Calculated properties

formula, space group, method, result
Cd₂SbAsS₄Br₂, Cm, r2SCAN+rVV10+SOC, unit cell volume (20 atoms) 479.4 Å³
CePH, P6₃/mmc, DFT-r2SCAN, unit cell volume (6 atoms) 97.26 Å³
SiSe2, C2/c, HSE06+D3, unit cell volume 358.7 Å³; number of formula units Z 4
LiCrVF₆, P312, DFT-r2SCAN, unit cell volume 95.31 Å³; number of formula units Z 1; volume per atom 10.59 Å³
Mo3GaC2, P63/mmc, DFT-PBEsol, cell volume 145.6 Å³; number of atoms in the cell 12
Pb6S3SeTe2, C2/m, DFT-PBE, volume of the unit cell 725.0 Å³; number of atoms in the cell 24; volume per atom 30.21 Å³
Li₂MgSnTe₄, I-4, r2SCAN+rVV10, conventional cell volume (16 atoms) 519.0 Å³
RbB₄CN₃, Cmcm, DFT-r2SCAN, unit cell volume 515.5 Å³; number of formula units Z 4; volume per atom 14.32 Å³
Pt12GaPbAl2, I4/mmm, mBEEF, unit cell volume (32 atoms) 473.2 Å³; volume per atom 14.79 Å³
MgAl₂Se₄ spinel, -, DFT-PBEsol, cell volume (Z = 8) 1237 Å³; volume per atom 22.09 Å³
ThMn12-type TiBe₁₂, -, BEEF-vdW, unit-cell volume (26 atoms) 222.6 Å³
KCl, -, DFT-PBE, unit cell volume (Z = 4) 262.4 Å³
AlCoF6, R-3, DFT-r2SCAN, volume of the unit cell (hexagonal axes) 270.3 Å³; number of atoms in the cell 24; volume per atom 11.26 Å³
Na2InGaSe4, I-42m, TM, volume of the unit cell (16 atoms) 448.1 Å³
ZnGa₂GeO₆, R3, DFT-r2SCAN, "unit-cell volume (hexagonal axes, Z = 3) 288.9 Å³"
U4Ir7Si6, Im-3m, DFT-r2SCAN, conventional cell volume (Z = 2) 574.6 Å³; volume per atom 16.90 Å³
rock salt AgCl, -, PBE+D3(BJ), volume of the conventional unit cell (8 atoms) 167.4 Å³; volume per atom 20.93 Å³
SnPb₂TeO₄Br₂, Amm2, DFT-HSE06, unit cell volume (Z = 2) 409.2 Å³
Mg₃Y₃PtCu₂, P-62m, DFT (LDA), unit cell volume 180.3 Å³; number of formula units Z 1; volume per atom 20.03 Å³
Ag₅Cu, Amm2, PET-OMAD-S (machine-learned potential), cell volume V (12 atoms) 190.1 Å³
BiSb3O6, Pc, DFT-r2SCAN, unit-cell volume 347.0 Å³; number of atoms in the cell 20
V₁₁As₁₂, R-3, DFT-r2SCAN, "cell volume (hexagonal axes, Z = 3) 1152 Å³"
MnZnSb, P2₁/m, DFT-r2SCAN, unit cell volume 113.4 Å³; number of formula units Z 2
CrB-type YSi, Cmcm, RPBE, volume of the conventional unit cell 176.8 Å³; number of atoms in the cell 8
Cd₈SSe₇, P3m1, Stillinger-Weber (force field), unit cell volume 437.0 Å³; number of formula units Z 1
MnCoFe₅Ni, P4/mmm, DFT-PBE, cell volume V (Z = 1) 92.70 Å³
CrNi₄, I4/m, DFT-r2SCAN, volume of the unit cell (Z = 2) 108.1 Å³
NbCd3, Pm-3m, DFT-r2SCAN, volume of the conventional unit cell (4 atoms) 77.96 Å³; volume per atom 19.49 Å³
YNi₆Ge₆, P6/mmm, DFT-PBEsol, unit cell volume (Z = 1) 175.0 Å³; volume per atom 13.46 Å³
Zr₂ZnH₂, I4/mmm, DFT-r2SCAN, cell volume 128.8 Å³; number of formula units Z 2
Au, Im-3m, DFT-PBE, conventional cell volume (2 atoms) 36.00 Å³
AlPO₄, I-4, DFT-PBEsol, volume of the unit cell 189.2 Å³; number of atoms in the cell 12